Simulation summary

formula  symmetry  system  functional  remark  result  expt.
Ag2TcBr4F2  P-1  -  DFT-HSE06  -  calculated bandgap 2.29 eV  -
nickel palladium antimonide NiPd2Sb6  #162  -  DFT-r2SCAN  -  unscreened free-carrier plasma energy ħω_p 3.90 eV; lowest principal unscreened plasma frequency 3.78 eV; lowest volume plasmon energy Ep 16.18 eV; negative of the ratio of the real to the imaginary part of the permittivity at 633 nm 0.40; solar absorptivity of the opaque material 33 %; daylight transmission at 10 nm thickness 17 %  -
CV2  #164  -  PET-MAD-S 1.6 (machine-learned potential)  -  minimum optical phonon frequency ω_min at the Γ point (imaginary modes negative) 224.3 cm^-1  -
zinc-blende ZnSe  -  Ti at an interstitial site, in the growth limit that most favours this defect  r2SCAN with HSE06 band edges  further charges may be stable  E_form (EF at midgap) 2.11 eV  -
C2H7AgN6O  #14  -  r2SCAN+rVV10  -  conduction-band effective mass 3.10 m0  -
C28H22N2Nd2O18  P-1  -  r2SCAN+rVV10  -  stiffness matrix element C44 12.8 GPa; stiffness matrix element C55 27.6 GPa; stiffness matrix element C66 19.4 GPa; stiffness matrix element C14 -6.8 GPa; stiffness matrix element C15 12.1 GPa; stiffness matrix element C16 -4.1 GPa  -
La5C2Br9  #62  -  DFT-HSE06  -  calculated bandgap 2.48 eV  -
ScTi4ZnB4N  #47  -  DFT-r2SCAN  -  ΔHf -1.05 eV atom⁻¹  -
gallium sesquioxide  #206  -  LC-ωPBE+SOC  -  calculated minimum direct band gap 10.11 eV  Ga2O3 (β, C2/m): smallest direct gap 4.9 eV (ARPES)
Na-In-Al-Sn compound Na2InAlSn4  #9  (010) face  r2SCAN+rVV10  -  surface energy γ 0.75 J m-2  -
InAl4N5  R-3m  -  HSE06+BSE  -  binding energy of the first direct exciton 0.287 eV; index of refraction n at a wavelength of 589 nm accounting for electron-hole attraction 2.403  -
Al4SiO8  #12  -3.6% (001) biaxial strain  DFT-HSE06  -  maximum distance from Si to its first-shell neighbors 1.814 Å; ε⊥ (normal to the (001) plane) 2.423 %  -